First-principles data

According to DFT (r2SCAN), Ca6Ge2O in #14 has a shear modulus of elasticity of 30.3 GPa, a modulus of elasticity of 70.9 GPa, a Poisson's ratio of 0.17, a volumetric mass density of 2.96 g/cc, a B of 34.3 GPa and a universal anisotropy factor A_U of 0.42.

At the r2SCAN+rVV10 level, La2Sb in #129 shows a shear modulus of elasticity of 31.1 GPa, a modulus of elasticity of 78.3 GPa, a Poisson's ratio of 0.26, a volumetric mass density of 6.72 g/cc, a B of 53.6 GPa and a universal anisotropy factor A_U of 0.19. In the lab, La2Sb (I4/mmm) shows a density of 6.87 g/cm³ (298 K, X-ray density).

At the DFT (r2SCAN) level, sodium niobate in #87 shows a shear modulus of elasticity of 15 GPa and a modulus of elasticity of 40 GPa.

According to DFT (r2SCAN), MgGaON in #29 has a shear modulus of elasticity of 74 GPa and a modulus of elasticity of 191 GPa.

According to DFT (r2SCAN), Mg2MnRh5B2 in P4/mbm has a shear modulus of elasticity of 88.2 GPa, a modulus of elasticity of 228 GPa, a Poisson's ratio of 0.29, a volumetric mass density of 8.28 g/cc, a B of 180 GPa and a universal anisotropy factor A_U of 0.21.

At the r2SCAN+U+rVV10 level, Co2B6O9F3(NO3) in P3 shows a shear modulus of elasticity of 34 GPa and a modulus of elasticity of 88 GPa.

At the r2SCAN+rVV10 level, lutetium oxyiodide in #129 shows a shear modulus of elasticity of 26.5 GPa, a modulus of elasticity of 65.0 GPa, a Poisson's ratio of 0.23, a volumetric mass density of 7.81 g/cc, a B of 29.7 GPa and a universal anisotropy factor A_U of 4.0.

At the DFT (r2SCAN) level, BaCa3Zn4 in #123 shows a shear modulus of elasticity of 18.1 GPa, a modulus of elasticity of 45.5 GPa, a Poisson's ratio of 0.26, a volumetric mass density of 4.01 g/cc, a B of 31.3 GPa and a universal anisotropy factor A_U of 0.35.

According to DFT (r2SCAN), strontium phosphate in #15 has a shear modulus of elasticity of 33 GPa and a modulus of elasticity of 84 GPa.

According to DFT (r2SCAN), L10 CuAu has a shear modulus of elasticity of 28 GPa and a modulus of elasticity of 80 GPa. As measured, CuAu (fcc, Fm-3m) has a Young's modulus of 102.97 GPa (polycrystal).

At the DFT (r2SCAN) level, Pd5Al6 in #71 shows a shear modulus of elasticity of 61.5 GPa, a modulus of elasticity of 163 GPa, a Poisson's ratio of 0.32, a volumetric mass density of 7.01 g/cc, a B of 151 GPa and a universal anisotropy factor A_U of 0.72.

According to r2SCAN+U+rVV10, infinite-layer SrCuO2 in #123 has a shear modulus of elasticity of 77 GPa and a modulus of elasticity of 193 GPa.